First-principles data

Q: What does r2SCAN + spin-orbit coupling give for Au₂BaTe₂ (I4₁/amd)?
A: The intrinsic σ/τ along the a axis at 600 K is 4e-05 ×10¹⁸ per Ω m s, the intrinsic σ/τ along the a axis at 900 K is 0.0040 ×10¹⁸ per Ω m s, the ratio of c-axis electrical conductivity to relaxation time at 600 K without doping is 5.7e-05 ×10¹⁸ per Ω m s and the ratio of c-axis electrical conductivity to relaxation time at 900 K without doping is 0.0055 ×10¹⁸ per Ω m s.

Task: estimate the PBEsol+U result for CuSr₂F₈ (C2/m).
Answer: maximum local spin moment 0.631 Bohr magnetons

Task: estimate the r2SCAN+rVV10 result for C₃H₁₀N₉NaO₅ (Pc).
Answer: slope of Eg versus pressure -70.1 meV/GPa, calculated ∂Eg/∂(ln V) 1.61 eV, calculated volume deformation potential of the minimum direct band gap 0.63 eV and modulus of hydrostatic compression 22.9 GPa

Q: What does PBEsol give for Ga₄CuNi₂ (I4/mmm)?
A: The lowest zone-centre optic mode frequency (negative when imaginary) is 41.60 cm-1, the phonon-limited in-plane resistivity ρab at 300 K is 13.17 uOhm cm, the phonon resistivity ρph parallel to c at T = 300 K is 14.91 uOhm cm, the electron-phonon coupling strength λ is 0.494 and the mean free path le of conduction electrons at 300 K is 7.079 nm.

Task: estimate the r2SCAN+rVV10 shifted to the HSE06 gap result for ULi₂GeTe₄ (P2/m).
Answer: calculated E_onset − Eg 0.39 eV, direct absorption onset at α = 10 μm⁻¹ 1.88 eV, α at 589 nm (direct transitions only) 12 per μm and maximum theoretical PV efficiency for a 0.5-micrometer-thick absorber (direct absorption only) 21.9 %

Q: What does r2SCAN give for CaZn₂O₁₀P₂ (C2/c)?
A: The convex hull distance ΔE_hull is 36 meV/atom, the atomisation energy per atom is 4.80 eV per atom and the ρ is 3.20 g cm⁻³.

Q: What does r2SCAN+rVV10 give for PaLi₃Te₄ (P2/c)?
A: The average net Bader charge per Li atom is 0.90 e, the average net Bader charge per Pa atom is 1.91 e and the average net Bader charge per Te atom is -1.15 e.

Q: What does r2SCAN+rVV10 give for B1 YSb?
A: The elastic constant C11 is 160 GPa, the elastic constant C12 is 18.7 GPa and the elastic constant C44 is 28.3 GPa.